* LaRh2Ga5 (space group No. 71): DFT-r2SCAN formation energy -0.70 eV/atom
* SrMg3Pd2 (space group No. 191): DFT-r2SCAN formation energy -0.50 eV/atom
* Ba4LiZn (space group P4/mmm): optPBE-vdW formation energy -0.08 eV/atom
* ZrTiNb2Si8 (space group C222): DFT-r2SCAN formation energy -0.52 eV/atom
* Na2PuCl5 (space group No. 63): r²SCAN+rVV10 formation energy -2.25 eV/atom
* CaPd3O4 (space group Pm-3n): DFT-r2SCAN formation energy -1.35 eV/atom
* MgHg3Se4 (space group No. 121): r²SCAN+rVV10 formation energy -0.52 eV/atom
* SrRh3Zn2 (space group No. 191): DFT-r2SCAN formation energy -0.39 eV/atom
* Pb2Ge7Si (space group No. 44): DFT-PBEsol formation energy 0.17 eV/atom
* Pb7S2SeTe4 (space group No. 160): vdW-DF3-opt1 formation energy -0.48 eV/atom
* Zr2Ti4Zn3C3 (space group C2/c): DFT-r2SCAN formation energy -0.70 eV/atom
* MgMoF6 (space group No. 148): r²SCAN+U+rVV10 formation energy -3.16 eV/atom
* Mg8Pd2In (space group No. 12): DFT-r2SCAN formation energy -0.34 eV/atom
* Sn3PbTe4 (space group No. 221): r²SCAN+rVV10 formation energy -0.33 eV/atom
* Sb0.533Bi1.467Te3 (space group No. 166), disordered solid solution: r²SCAN+rVV10 formation energy -0.23 eV/atom
* C12H14O2 (space group P-1): r²SCAN+rVV10 formation energy -0.17 eV/atom